First-principles data

The 151Eu Mössbauer parameters of LiEuAs in Pnma, no. 62 was studied in r2SCAN, where its Eu Mössbauer shift δ (w.r.t. EuF3) equals -10.0 mm/s, its e²qQ for Eu equals 7.79 mm/s, its EFG Vzz (Eu) equals 6.20 ×10²¹ V/m² and its EFG asymmetry parameter η at the Eu site equals 0.10.
The 151Eu Mössbauer spectrum of EuNbF6 in R-3m was studied in r2SCAN, where its Eu Mössbauer shift δ (w.r.t. EuF3) equals -12.4 mm/s, its e²qQ for Eu equals 0.20 mm/s, its EFG Vzz (Eu) equals 0.161 ×10²¹ V/m² and its EFG asymmetry parameter η at the Eu site equals 0.00.
Within r2SCAN+rVV10, the 151Eu Mössbauer parameters of Na3SrEu2Bi3 in Amm2, no. 38 is found to have a Eu Mössbauer shift δ (w.r.t. EuF3) of -11.7 mm/s, an e²qQ for Eu of 11.89 mm/s, an EFG Vzz (Eu) of 9.46 ×10²¹ V/m² and an EFG asymmetry parameter η at the Eu site of 0.06.